BReTa in Pmma, No. 51 was studied in DFT (r2SCAN), where its cell volume (Z = 6) equals 224.3 Å³. Within optPBE-vdW, Au<sub>3</sub>Bi<sub>2</sub>CsRb<sub>2</sub> in R-3m, No. 166 is found to have a unit cell volume (hexagonal axes) of 873.7 Å³ and a number of formula units Z of 3. hcp Ag in P63/mmc was studied in SCC-DFTB (tight binding), where its cell volume V (2 atoms) equals 38.54 Å³. CuNi3O6 in Cmmm was studied in DFT (r2SCAN), where its unit-cell volume (Z = 2) equals 181.8 Å³.